DFT results

crystal  symmetry  method  result
tetragonal CaMn2As2  I4/mmm, No. 139  r2SCAN  cell volume V (10 atoms) 204.4 Å³
tetragonal Zr2TiNbN4  I4/mmm, No. 139  PBEsol  unit cell volume (16 atoms) 174.5 Å³